- Rh5Al2Si (Pbam): r2SCAN meta-GGA mass per unit volume 9.34 g/cc, energy above the lowest-energy combination of other phases -12 meV/atom, cohesive energy of the solid 5.75 eV per atom, Fermi-level density of states 0.37 per eV per atom
- Ta$_{12}$Ni$_{11}$B$_{10}$ (P$\bar{6}$m2): r2SCAN meta-GGA mass per unit volume 12.60 g/cc, energy above the lowest-energy combination of other phases 292 meV/atom, cohesive energy of the solid 6.68 eV per atom, Fermi-level density of states 0.46 per eV per atom
- Si3O4 (P21/c): rVV10 mass per unit volume 3.425 g/cc, average nearest-neighbor distance 1.780 Å, unit-cell edge length a 6.631 Å, unit-cell edge length b 4.214 Å, c-axis lattice parameter 5.145 Å, lattice angle β of the conventional cell 90.78 °
- BeSiP$_{2}$ (Pmc2$_{1}$): r2SCAN meta-GGA mass per unit volume 2.47 g/cc, energy above the lowest-energy combination of other phases 16 meV/atom, cohesive energy of the solid 4.25 eV per atom
- glassy Ge$_{26}$S$_{18}$Se$_{56}$: r2SCAN+rVV10 (remark: a learned potential made the glass) mass density ρ$_{m}$ 3.762 g/cc, Young's modulus E 12.789 GPa, mean number of nearest neighbours 2.520, mean bond length ⟨d⟩ 2.334 Å, ΔE$_{form}$ -0.169 eV per atom
- BaHo$_{2}$O$_{4}$ (Pnma): r2SCAN+rVV10 mass per unit volume 8.32 g/cc, energy above the lowest-energy combination of other phases -13 meV/atom
- Y$_{10}$TiB$_{16}$O$_{3}$ (P$\bar{3}$m1): r2SCAN meta-GGA mass per unit volume 5.32 g/cc, energy above the lowest-energy combination of other phases 20 meV/atom, Fermi-level density of states 0.31 per eV per atom
- Ba$_{7}$Ca$_{2}$Mn$_{5}$O$_{20}$ (C2): r2SCAN+U mass per unit volume 5.40 g/cc, energy above the lowest-energy combination of other phases -10 meV/atom
- Sc$_{4}$Pt$_{3}$Al$_{16}$ (P4/mmm): r2SCAN meta-GGA mass per unit volume 4.99 g/cc, energy above the lowest-energy combination of other phases 68 meV/atom, cohesive energy of the solid 4.60 eV per atom, Fermi-level density of states 0.20 per eV per atom
- Si$_{19}$C$_{4}$ (P$\bar{4}$3n): r2SCAN meta-GGA mass per unit volume 2.26 g/cc, energy above the lowest-energy combination of other phases 290 meV/atom, cohesive energy of the solid 4.99 eV per atom
- Cu$_{5}$O$_{6}$ (C2/m): r2SCAN+U+rVV10 mass per unit volume 5.94 g/cc, energy above the lowest-energy combination of other phases 90 meV/atom, Fermi-level density of states 0.14 per eV per atom
- Fe (P2/m): r2SCAN meta-GGA mass per unit volume 7.74 g/cc, energy above the lowest-energy combination of other phases 75 meV/atom, cohesive energy of the solid 4.59 eV per atom, Fermi-level density of states 0.65 per eV per atom; vs measured: Fe (Im-3m): cohesive energy 406 kJ/mol (enthalpy of atomisation); Fe (bcc, Im-3m): density 7.874 g/cm³ (293 K)